DFT (r2SCAN) gives Al<sub>5</sub>Au<sub>3</sub>Mg (space group Imm2) (temperature: 1250, phases: both) a change of enthalpy from crystal to melt at 1250 K, by ab initio dynamics of 234.9 kJ/mol, a change of volume from crystal to melt at 1250 K, by ab initio dynamics of 1.3 %, a density of the melt at 1250 K, by ab initio dynamics of 6.97 g/cm³, a density of states at the Fermi level of the melt at 1250 K, by ab initio dynamics of 0.35 per eV and atom and a volume of the crystal at 1250 K, by ab initio dynamics of 19.59 Å³ per atom.